Within optB88-vdW, PtSi2 (Pnnm) is found to have a unit-cell volume (Z = 2) of 99.21 Å³.
ordered Ba$_{0.75}$Sr$_{0.05}$Ca$_{0.2}$ (P4/mmm, #123) was studied in r2SCAN, where its unit-cell volume (20 atoms) equals 1212 Å³.
MgPb6S7 (C2/m) was studied in MACE-MPA-0 (machine-learned potential), where its unit-cell volume (Z = 2) equals 732.4 Å³.
Within r2SCAN+U, F$_2$FeHgO (I4$_1$22, #98) is found to have a unit-cell volume of 584.4 Å³ and a number of formula units Z of 8.
weberite-type NbNd3O7 (Pnma, no. 62) was studied in r2SCAN, where its unit-cell volume (44 atoms) equals 639.8 Å³.
Al$_2$CuTi$_2$ (I4mm, #107) was studied in PET-MAD-S 1.6 (machine-learned potential), where its unit-cell volume (10 atoms) equals 149.6 Å³.
BaBrHS (P6$_3$mc, #186) was studied in MS0, where its unit-cell volume (8 atoms) equals 242.2 Å³.
Within HSEsol, cadmium germanium nitride (CdGeN$_2$) (I$\bar{4}$2d, #122) is found to have a unit-cell volume (Z = 4) of 203.0 Å³.
Hg3SSeTe (P3m1) was studied in LDA, where its unit-cell volume (Z = 1) equals 172.8 Å³.
GeInTe$_3$ (P$\bar{3}$1m, #162) was studied in r2SCAN+rVV10, where its unit-cell volume equals 319.0 Å³ and its number of formula units Z equals 2.
Cu3Zn2Sb (P-3m1) was studied in HSE06, where its unit-cell volume equals 92.07 Å³, its number of atoms in the cell equals 6 and its volume per atom equals 15.34 Å³.
Within HSE12s, tristrontium dibismuthide (Sr$_3$Bi$_2$) (P$\bar{3}$m1, #164) is found to have a unit-cell volume of 204.3 Å³ and a number of formula units Z of 1.
Within r2SCAN+U, iron(III) oxyfluoride (FeOF) (Cm, #8) is found to have a unit-cell volume of 266.2 Å³, a number of atoms in the cell of 24 and a volume per atom of 11.09 Å³.
Within HSE06, ordered Hf$_{0.5}$Ti$_{0.5}$NiGe (Cm, #8) is found to have a unit-cell volume (12 atoms) of 185.9 Å³.
Within r2SCAN, AlNb$_5$Sb$_3$ (P6$_3$/mcm, #193) is found to have a unit-cell volume of 335.2 Å³ and a number of atoms in the cell of 18.
Within PBEsol, AgMnSe$_2$ (R3m, #160) (remark: not the ground state) is found to have a unit-cell volume (hexagonal axes) of 244.5 Å³ and a number of formula units Z of 3.
Within PBE, beta-caesium chloride is found to have a unit-cell volume of 354.0 Å³, a number of atoms in the cell of 8 and a volume per atom of 44.24 Å³.
Tl2VF7 (Fd-3m) was studied in r2SCAN, where its unit-cell volume (80 atoms) equals 1512 Å³ and its volume per atom equals 18.90 Å³.
Within PBEsol, InKSe (Cmcm, #63) is found to have a unit-cell volume (12 atoms) of 369.7 Å³.
AlSe$_3$Sn (P$\bar{3}$1m, #162) was studied in PBEsol+D3(BJ), where its unit-cell volume (10 atoms) equals 236.6 Å³.
PbCdSn4S6 (P2/m) was studied in PBEsol, where its unit-cell volume (Z = 1) equals 281.0 Å³.
Br$_2$PuRbTe (Cmcm, #63) was studied in r2SCAN+rVV10, where its unit-cell volume equals 745.0 Å³ and its number of atoms in the cell equals 20.
IrMo$_4$ (I4/m, #87) was studied in PET-OMat-S (machine-learned potential), where its unit-cell volume equals 155.6 Å³, its number of formula units Z equals 2 and its volume per atom equals 15.56 Å³.
GeH (P-3m1) was studied in LDA, where its unit-cell volume equals 63.68 Å³, its number of formula units Z equals 2 and its volume per atom equals 15.92 Å³.
Within rVV10, Br$_2$P$_2$PtZr (Pm, #6) is found to have a unit-cell volume of 139.2 Å³, a number of atoms in the cell of 6 and a volume per atom of 23.21 Å³.
CuMn$_4$O$_8$Zn (F$\bar{4}$3m, #216) was studied in MACE-MPA-0 (machine-learned potential), where its unit-cell volume (56 atoms) equals 628.3 Å³.
Within PBEsol, Ba2Bi3 (Immm) is found to have a unit-cell volume (10 atoms) of 375.4 Å³.
Within r2SCAN+rVV10, As$_2$Ba$_2$Hg (Ibam, #72) is found to have a unit-cell volume of 652.4 Å³, a number of atoms in the cell of 20 and a volume per atom of 32.62 Å³.
Within HSE06, AgCa$_4$Zn (I422, #97) is found to have a unit-cell volume (Z = 2) of 386.6 Å³.
Within HSE06+D3, HgBr (I4/mmm) is found to have a unit-cell volume (8 atoms) of 255.5 Å³.
Within PBEsol, CdPb$_4$S$_5$ (Immm, #71) is found to have a unit-cell volume of 490.1 Å³ and a number of atoms in the cell of 20.
Within PET-OMat-S (machine-learned potential), AsGeLu$_4$Se$_2$ (P2/m, #10) is found to have a unit-cell volume of 185.4 Å³ and a number of atoms in the cell of 8.